DFT results

Within PBE0, ScGa2AlN4 (space group Pm) (at 4 GPa) is found to have a theoretical E_gap of 4.88 eV. rhombohedral Al2SnI6 (space group R3, rhombohedral) was studied in PBEsol+D3(BJ), where its theoretical E_gap equals 2.07 eV. Within PBEsol+DMFT, tetragonal LaMoNAs (space group P4/nmm, tetragonal) is found to have a theoretical E_gap of 0.00 eV. Within PBEsol, SnSi2 (space group Imm2) is found to have a theoretical E_gap of 0.19 eV. Within HSE06, monoclinic AuSbAs2 (space group C2/m, monoclinic) is found to have a theoretical E_gap of 0.00 eV. In experiments on TlInS2 (C2/c), the band gap is 2.2 eV (indirect). TlInS2-III (space group P63/mmc) was studied in r2SCAN, where its theoretical E_gap equals 0.68 eV. Rb3BiPu2Se6 (space group C2/m) was studied in HSE06, where its theoretical E_gap equals 2.67 eV. Sm3TaO7 (space group Cmcm) was studied in HSE06 (remark: 4f levels left out), where its theoretical E_gap equals 5.11 eV.